DFT results

r2SCAN's bands fitted to HSE06's (with spin-orbit coupling) predicts that Ga4Ge3O24PbSb4 (space group Pmm2, No. 25) (temperature: 300, bands: hse06, carriers: electrons, doping: 19) has a HSE06 band gap of the underlying bands, including spin–orbit coupling of 2.79 eV.
r2SCAN's bands fitted to HSE06's (with spin-orbit coupling) predicts that Ag2MgSiTe4 (space group I-4, No. 82) (temperature: 900, bands: hse06, carriers: electrons, doping: 19) has a HSE06 band gap of the underlying bands, including spin–orbit coupling of 1.59 eV.
r2SCAN's bands fitted to HSE06's (with spin-orbit coupling) predicts that ordered Mg0.8Zn0.2Se (space group Cmc21, No. 36) (temperature: 900, bands: hse06, carriers: holes, doping: 19) has a HSE06 band gap of the underlying bands, including spin–orbit coupling of 3.31 eV.
r2SCAN's bands fitted to HSE06's (with spin-orbit coupling) predicts that cadmium diphosphide (space group I4122, No. 98) has a HSE06 band gap of the underlying bands, including spin–orbit coupling of 1.39 eV.
r2SCAN's bands fitted to HSE06's (with spin-orbit coupling) predicts that indium monosulfide (space group Pnnm, No. 58) (temperature: 300, bands: hse06, carriers: electrons, doping: 19) has a HSE06 band gap of the underlying bands, including spin–orbit coupling of 2.20 eV.
r2SCAN's bands fitted to HSE06's (with spin-orbit coupling) predicts that Mg3N2 (space group Ia-3) has a HSE06 band gap of the underlying bands, including spin–orbit coupling of 2.75 eV.
r2SCAN's bands fitted to HSE06's (with spin-orbit coupling) gives BiRhSe (space group P213) a HSE06 band gap of the underlying bands, including spin–orbit coupling of 0.54 eV.